{"formula": "Na3BO3", "sg": "P-62m", "xc": "r2SCAN", "magnetic moment per formula unit [μB]": 0.00}
{"formula": "BaSnS3", "sg": "Pnma", "xc": "r2SCAN+rVV10", "magnetic moment per formula unit [μB]": 0.00}
{"formula": "ZrVN2", "sg": "P4/mmm, No. 123", "xc": "LDA", "remark": "another spin order may be lower", "magnetic moment per formula unit [μB]": 0.89}
{"formula": "Mn3IrN", "sg": "P-4m2, No. 115", "xc": "HSE06", "magnetic moment per formula unit [μB]": 0.01}
{"formula": "YBi2FeO6", "sg": "R3, No. 146", "xc": "PBEsol", "remark": "other calculations of this phase find no net moment", "magnetic moment per formula unit [μB]": 5.0}
{"formula": "MgHgSn2P4", "sg": "I-4", "xc": "HSE06+D3", "magnetic moment per formula unit [μB]": 0.00}
{"formula": "AgCuNi2O4", "sg": "P-6m2, No. 187", "xc": "r2SCAN", "remark": "another spin order may be lower", "magnetic moment per formula unit [μB]": 2.0}
{"formula": "SbAsTe3", "sg": "C2/m, No. 12", "xc": "HSE06+D3", "magnetic moment per formula unit [μB]": 0.00}
{"formula": "AuGa6Br6Cl5", "sg": "P1, No. 1", "xc": "r2SCAN+rVV10", "magnetic moment per formula unit [μB]": 0.00}
{"formula": "Fe2CoPdB2", "sg": "Cm, No. 8", "xc": "WC", "remark": "another spin order may be lower", "magnetic moment per formula unit [μB]": 5.66}
{"formula": "TlCeCdBr6", "sg": "P-31c, No. 163", "xc": "r2SCAN+U", "magnetic moment per formula unit [μB]": 1.00}
{"formula": "Li3Ni(AsO4)(CO3)", "sg": "P21/m", "xc": "r2SCAN+U", "magnetic moment per formula unit [μB]": 0.00}